Computed values

| formula | symmetry | case | method | remark | result |
|---|---|---|---|---|---|
| diamond cubic Si | - | pair made of a substitutional boron impurity and interstitial silicon | HSE06 | - | pairing energy (EF at the VBM, energy released on pairing) 1.13 eV; pairing energy (EF at midgap, energy released on pairing) 1.13 eV; pairing energy (EF at the CBM, energy released on pairing) 0.61 eV; pairing energy (neutral defects, energy released on pairing) 1.45 eV |
| hexagonal La2O3 | - | pair made of a vacancy on the oxygen sublattice and the hydrogen interstitial | PBE0 | the atom fills the vacancy | pairing energy (V_O[2+] + H_i[-] ⇌ (V_O-H_i)[+], energy released on pairing) 1.71 eV |
| monoclinic ZrO2 | #14 | pair made of calcium on the zirconium site and chlorine on the oxygen site | HSE06 | the host may rearrange around Ca_Zr–Cl_O(+2); a lower state of Ca_Zr–Cl_O(+2) may be missing; the host may rearrange around Ca_Zr(0) | pairing energy (Ca_Zr[0] + Cl_O[2+] ⇌ (Ca_Zr-Cl_O)[2+], energy released on pairing) 1.09 eV |
| monoclinic HfO2 | P21/c | Al on Hf's site next to interstitial Cu | PBE0 | - | pairing energy (Al_Hf[0] + Cu_i[3+] ⇌ (Al_Hf-Cu_i)[3+], energy released on pairing) 1.25 eV; pairing energy (Al_Hf[0] + Cu_i[2+] ⇌ (Al_Hf-Cu_i)[2+], energy released on pairing) 1.62 eV; pairing energy (Al_Hf[-] + Cu_i[2+] ⇌ (Al_Hf-Cu_i)[+], energy released on pairing) 1.56 eV; pairing energy (Al_Hf[-] + Cu_i[+] ⇌ (Al_Hf-Cu_i)[0], energy released on pairing) 1.14 eV; pairing energy (Al_Hf[-] + Cu_i[-] ⇌ (Al_Hf-Cu_i)[2-], energy released on pairing) 0.33 eV |
| tetragonal GeO2 | - | pair made of a vacancy on the germanium sublattice and the hydrogen interstitial | HSE06 | the host may rearrange around v_Ge–H_i(+1); v_Ge–H_i can rearrange into a lower defect; v_Ge(0) can rearrange into a lower defect; the host may rearrange around v_Ge(0); v_Ge can rearrange into a lower defect | pairing energy (V_Ge[0] + H_i[+] ⇌ (V_Ge-H_i)[+], energy released on pairing) 1.77 eV |
| sapphire (Al2O3) | - | pair made of nitrogen on the oxygen site and a vacancy on the aluminum sublattice | HSE06 | N_O–v_Al can rearrange into a lower defect; N_O(+4) may not be converged; v_Al(+3) can rearrange into a lower defect; the host may rearrange around v_Al(+3); v_Al can rearrange into a lower defect | pairing energy (EF at the VBM, energy released on pairing) 4.93 eV |
| alpha-quartz SiO2 | P3221 | As on Si's site next to S on O's site | PBE0 | - | pairing energy (As_Si[+] + S_O[0] ⇌ (As_Si-S_O)[+], energy released on pairing) 1.00 eV; pairing energy (As_Si[0] + S_O[0] ⇌ (As_Si-S_O)[0], energy released on pairing) 1.16 eV; pairing energy (As_Si[-] + S_O[0] ⇌ (As_Si-S_O)[-], energy released on pairing) 1.19 eV |
| BN | #216 | pair made of oxygen on the nitrogen site and a vacancy on the boron sublattice | HSE06 | v_B(-3) may not be converged | pairing energy (EF at the CBM, energy released on pairing) 3.39 eV |
| wurtzite GaN | P63mc | Ca on Ga's site next to P on N's site | HSE06 | Ca_Ga–P_N(+5) can rearrange into a lower defect; Ca_Ga–P_N(+5) may not be converged; Ca_Ga–P_N can rearrange into a lower defect | pairing energy (Ca_Ga[+] + P_N[+] + 3 h⁺ ⇌ (Ca_Ga-P_N)[5+], energy released on pairing) 2.86 eV |
| monoclinic Ga2O3 | - | pair made of iron on the gallium site and lithium on the gallium site | r2SCAN | - | pairing energy (Fe_Ga[+] + Li_Ga[+] ⇌ (Fe_Ga-Li_Ga)[2+], energy released on pairing) 0.62 eV; pairing energy (Fe_Ga[0] + Li_Ga[+] ⇌ (Fe_Ga-Li_Ga)[+], energy released on pairing) 1.27 eV; pairing energy (Fe_Ga[0] + Li_Ga[0] ⇌ (Fe_Ga-Li_Ga)[0], energy released on pairing) 1.23 eV; pairing energy (Fe_Ga[0] + Li_Ga[-] ⇌ (Fe_Ga-Li_Ga)[-], energy released on pairing) 0.85 eV; pairing energy (Fe_Ga[0] + Li_Ga[2-] ⇌ (Fe_Ga-Li_Ga)[2-], energy released on pairing) 0.11 eV |
| 4H-SiC | P63mc | C on Si's site next to Ti on Si's site | HSE06 | - | pairing energy (EF at the VBM, energy released on pairing) 0.08 eV; pairing energy (EF at midgap, energy released on pairing) 0.08 eV; pairing energy (EF at the CBM, energy released on pairing) 0.26 eV; pairing energy (neutral defects, energy released on pairing) 0.08 eV |
| cuprite Cu2O | - | copper divacancy | r2SCAN | - | pairing energy (V_Cu[-] + V_Cu[-] ⇌ (V_Cu-V_Cu)[2-], energy released on pairing) -0.36 eV |